Calculated properties

delta′-niobium nitride was studied in DFT (LDA), where its volume of the conventional unit cell equals 41.08 Å³, its number of atoms in the cell equals 4 and its volume per atom equals 10.27 Å³.

Within r2SCAN0, AgCd2F5 (space group #63) is found to have a volume of the unit cell of 514.2 Å³ and a number of formula units Z of 4.

ZnSiO3 (zinc metasilicate) (space group #160) was studied in SevenNet-l3i5+D3(BJ) (machine-learned potential), where its volume of the unit cell (hexagonal axes) equals 163.6 Å³, its number of formula units Z equals 3 and its volume per atom equals 10.91 Å³.

Within DFT (PBE), V3Ir5C2 (space group #127) is found to have a unit cell volume of 254.6 Å³ and a number of atoms in the cell of 20.

Within vdW-DF3-opt2, perovskite calcium stannate is found to have a unit cell volume (20 atoms) of 249.6 Å³.

Within r2SCAN+rVV10, Li8Sb3 (space group #71) is found to have a unit cell volume (Z = 2) of 411.2 Å³.

Within r2SCAN+U, CuMnO2 (space group #15) is found to have a unit-cell volume (Z = 4) of 182.4 Å³.

Within PBEsol+D3(BJ), ordered KIn0.5Ga0.5Te2 (space group #82) (remark: doubtful: it relaxed to a cell whose proportions differ from the given one's by over 8%) is found to have a volume of the unit cell of 546.7 Å³ and a number of atoms in the cell of 16.